DFT results

- Mg2PbHgTe4 in P3m1: WC volume of the conventional unit cell 298.9 Å³, number of atoms in the cell 8
- In2NAs in P3m1: r2SCAN+SOC volume of the conventional unit cell 257.2 Å³, number of formula units Z 3
- Sc3Si5 in P-62m: DFT (LDA) volume of the conventional unit cell 127.2 Å³, number of formula units Z 1
- LaGe5 in Immm: SOGGA11 volume of the conventional unit cell 253.9 Å³, number of atoms in the cell 12
- CuAlP2S6 in R3: HSE06+D3 volume of the conventional unit cell (hexagonal axes) 564.6 Å³, number of atoms in the cell 30
- TaW3Mo in Fmm2: DFT-r2SCAN volume of the conventional unit cell (Z = 4) 324.0 Å³, volume per atom 16.20 Å³
- Cs3Ag2CrTe3 in P4/nmm: DFT-r2SCAN volume of the conventional unit cell 639.4 Å³, number of atoms in the cell 18
- Si7C in P-43m: DFT-PBEsol volume of the conventional unit cell 137.9 Å³, number of formula units Z 1, volume per atom 17.24 Å³
- NaAg2Cl4 in Imma: r2SCAN+rVV10 volume of the conventional unit cell 607.3 Å³, number of formula units Z 4
- AgAlS2 in R-3m: DFT-PBEsol volume of the conventional unit cell (hexagonal axes, Z = 3) 231.4 Å³
- rock-salt ZrN in Fm-3m: DFT (LDA) volume of the conventional unit cell 93.35 Å³, number of atoms in the cell 8, volume per atom 11.67 Å³
- Ba2SnTiO6 in Amm2: DFT-PBEsol volume of the conventional unit cell (20 atoms) 268.8 Å³, volume per atom 13.44 Å³